DFT results

When Zr0.48Ta0.25Si0.16Y0.11O2.07 glass is calculated with r2SCAN+rVV10 (remark: a learned potential made the glass), the vibrational entropy at 300 K is 2.25 k_B per atom and the zero-point energy is 74.1 meV/atom.

We ran r2SCAN+rVV10 on amorphous Si78Al22 oxynitride with 76% N (remark: a learned potential made the glass) and found that its vibrational entropy at 300 K is 1.30 k_B per atom and its zero-point energy is 107 meV/atom.

We ran r2SCAN+rVV10 on Al0.76La0.16Ti0.08O1.54 glass (remark: a learned potential made the glass) and found that its vibrational entropy at 300 K is 1.85 k_B per atom and its zero-point energy is 83.6 meV/atom.

When amorphous As38Ge22Te40 is calculated with r2SCAN+rVV10 (remark: a learned potential made the glass), the vibrational entropy at 300 K is 5.18 k_B per atom and the zero-point energy is 23.9 meV/atom.

When amorphous Ta55Al18Nb16Hf11 oxide is calculated with r2SCAN+rVV10 (remark: a learned potential made the glass), the vibrational entropy at 300 K is 2.31 k_B per atom and the zero-point energy is 74.6 meV/atom.

We ran r2SCAN+rVV10 on silicon zirconium aluminum oxynitride glass (Zr/(Si+Zr+Al) = 0.16, Al/(Si+Zr+Al) = 0.05, N/(N+O) = 0.46) (remark: a learned potential made the glass) and found that its vibrational entropy at 300 K is 1.54 k_B per atom and its zero-point energy is 101 meV/atom.

We ran r2SCAN+rVV10 on Si0.58B0.33Ti0.09O1.84 glass (remark: a learned potential made the glass) and found that its vibrational entropy at 300 K is 1.72 k_B per atom and its zero-point energy is 110 meV/atom.

When amorphous W61Si39 is calculated with r²SCAN (remark: a learned potential made the glass), the vibrational entropy at 300 K is 3.69 k_B per atom and the zero-point energy is 39.1 meV/atom.

When Fe0.57Si0.2B0.05P0.18 glass is calculated with r²SCAN (remark: a learned potential made the glass), the vibrational entropy at 300 K is 3.01 k_B per atom and the zero-point energy is 47.1 meV/atom.

We ran r2SCAN+rVV10 on Bi0.53Pb0.33Ta0.14O1.48 glass (remark: a learned potential made the glass) and found that its vibrational entropy at 300 K is 3.63 k_B per atom and its zero-point energy is 49.8 meV/atom.

We ran r2SCAN+rVV10 on silicon boron oxynitride glass (B/(Si+B) = 0.22, N/(N+O) = 0.36) (remark: a learned potential made the glass) and found that its vibrational entropy at 300 K is 1.43 k_B per atom and its zero-point energy is 113 meV/atom.

When silicon aluminum calcium boron oxynitride glass (Al/(Si+Al+Ca+B) = 0.27, Ca/(Si+Al+Ca+B) = 0.19, B/(Si+Al+Ca+B) = 0.16, N/(N+O) = 0.38) is calculated with r2SCAN+rVV10 (remark: a learned potential made the glass), the vibrational entropy at 300 K is 1.66 k_B per atom and the zero-point energy is 99.9 meV/atom.

When zirconium hafnium lanthanum oxynitride glass (Hf/(Zr+Hf+La) = 0.4, La/(Zr+Hf+La) = 0.07, N/(N+O) = 0.5) is calculated with r2SCAN+rVV10 (remark: a learned potential made the glass), the vibrational entropy at 300 K is 2.45 k_B per atom and the zero-point energy is 66.6 meV/atom.

When Zr0.9Ge0.05Te0.05O2 glass is calculated with r2SCAN+rVV10 (remark: a learned potential made the glass), the vibrational entropy at 300 K is 2.26 k_B per atom and the zero-point energy is 68.5 meV/atom.

We ran r2SCAN+rVV10 on amorphous Ge31Sb23As8Te38 (remark: a learned potential made the glass) and found that its vibrational entropy at 300 K is 5.45 k_B per atom and its zero-point energy is 21.3 meV/atom.

When InGaOx glass (In:Ga = 67:33) is calculated with r2SCAN+rVV10 (remark: a learned potential made the glass), the vibrational entropy at 300 K is 2.61 k_B per atom and the zero-point energy is 63.3 meV/atom.